formula & space group & functional & result \\
\hline
tetragonal spinel Cu₂GeO₄ & - & r2SCAN & distance to the convex hull 42 meV per atom; E_coh per atom 4.47 eV per atom; density 5.79 g/cc \\
strontium magnesium neptunium oxide Sr₂MgNpO₆ & P2₁/c & r2SCAN+U & distance to the convex hull 0.0 meV per atom; density 6.50 g/cc \\
trigonal thallous molybdate & - & r2SCAN & distance to the convex hull 9 meV per atom; E_coh per atom 4.69 eV per atom; density 6.83 g/cc; formation enthalpy with spin-orbit coupling -1.614 eV per atom \\
BaSrIn2Cl6 & R3 & r2SCAN+rVV10 & distance to the convex hull 102 meV per atom; E_coh per atom 3.83 eV per atom; density 3.57 g/cc \\